Simulation summary

r2SCAN+rVV10 predicts that TiVTe₄ (#12) has a total spin moment of 0.00 μB per formula unit.